DFT results

LaPd4Al8 (space group I4/mmm) | r²SCAN | plasma frequency 4.48 eV | rms Fermi velocity 6.37 ×10⁵ m/s | resistivity times mean free path 17.6 ×10⁻¹⁶ Ω m² | lowest plasma frequency 4.13 eV | highest plasma frequency 4.64 eV | resistivity times mean free path along best axis 17.0 ×10⁻¹⁶ Ω m²
tetragonal Al3B2Sb5 (space group I-4m2), (001) in-plane biaxial strain of -4.5% | HSE | strain normal to the (001) plane 3.364 %
ScCuSeTe (space group R-3m) | MACE-MPA-0 (machine-learned potential) | lowest optical phonon at the zone centre (negative if imaginary) 31.08 cm⁻¹
ZnSnS2, atomically thin sheet, bilayer, one layer rotated by 180°, S at the hollow site | r²SCAN | density of states within about 0.2 eV of the Fermi level 0.253 states/eV per atom
orthorhombic Ca3MgSr2Ba6 (space group Imm2), under uniaxial strain of +1.5% in the [100] direction | r²SCAN | lowest optical phonon at the zone centre (negative if imaginary) 20.81 cm⁻¹
trigonal PuNaCsF6 (space group P-31c) | r²SCAN+U | sizes of spin moments (with spin-orbit coupling, Pu) 3.36 μB | net spin moment (with spin-orbit coupling) 3.86 μB per formula unit
orthorhombic Al2Fe3Si4 (space group Cmcm) | r²SCAN | nearest neighbours (Fe–Si) 2.26 Å | nearest neighbours (Fe–Al) 2.52 Å
orthorhombic Au3Y (space group Pmmn) | r²SCAN | energy of formation -0.76 eV per atom